{"formula": "LaPdPt2Al2", "sg": "P-3m1", "xc": "r²SCAN", "formation enthalpy [eV per atom]": -1.2}
{"formula": "Ca6In5", "sg": "Immm", "xc": "r²SCAN", "formation enthalpy [eV per atom]": -0.5}